Calculated properties

At the HSE06 level, In2CdSiAs3P in Cm, No. 8 shows a volume of the unit cell of 407.5 Å³, a number of atoms in the cell of 16 and a volume per atom of 25.47 Å³. According to r2SCAN+D3(BJ), GaBNP in R3m has a volume of the unit cell (hexagonal axes) of 140.2 Å³ and a number of formula units Z of 3. According to r2SCAN+rVV10, VMnP in P-62m has a volume of the unit cell of 107.5 Å³ and a number of formula units Z of 3. According to r2SCAN, Sn3Zn2Pd8Ti3 in Pm-3m, No. 221 has a volume of the unit cell of 255.8 Å³ and a number of formula units Z of 1. At the N12 level, TiWVC3 in P3m1 shows a volume of the unit cell of 56.55 Å³ and a number of atoms in the cell of 6. At the r2SCAN+rVV10 level, MoO3·H2O in Cmc21 shows a volume of the unit cell (28 atoms) of 307.2 Å³. At the GFN1-xTB (tight binding) level, SnGe11 in P3m1, No. 156 shows a volume of the unit cell of 299.0 Å³, a number of formula units Z of 1 and a volume per atom of 24.91 Å³. According to PET-OMat-S (machine-learned potential), BiRb2Cs in Fm-3m, No. 225 has a volume of the unit cell (Z = 4) of 784.6 Å³. According to r2SCAN, La2S3 in Pnma has a volume of the unit cell (Z = 4) of 505.0 Å³ and a volume per atom of 25.25 Å³. According to r2SCAN, Al5Co6Mn in Cmmm, No. 65 has a volume of the unit cell of 274.3 Å³ and a number of atoms in the cell of 24. According to r2SCAN+U, VCl2 in Pmma, No. 51 has a volume of the unit cell of 135.3 Å³ and a number of atoms in the cell of 6. According to rVV10, COS in R3m has a volume of the unit cell (hexagonal axes, Z = 3) of 181.8 Å³.